1. ZB GaAs: DFT (r2SCAN) averaged Ga self-IFC 152 N/m, averaged As self-IFC 181 N/m